r2SCAN run on orthorhombic AsHoS in Pnma finished: rms displacement along one axis at 298 K (Ho) = 0.073 Å, rms displacement along one axis at 298 K (As) = 0.077 Å, rms displacement along one axis at 298 K (S) = 0.074 Å
r2SCAN run on tetragonal Al2CuGa2Sb3Te2 in I-4m2, (001)-oriented surface finished: surface ionization energy = 5.13 eV
r2SCAN run on orthorhombic intermetallic Zr3Pt3In2Al in Amm2 finished: mean interband ε2 from 800 to 2500 nm = 21
r2SCAN+rVV10 run on ZnTe(111)A [F-43m]/Bi4Te3(10-14) [R-3m], lattice match 2 finished: work of separation = 0.699 J/m², shortest distance across = 2.65 Å, interface dipole = 0.519 eV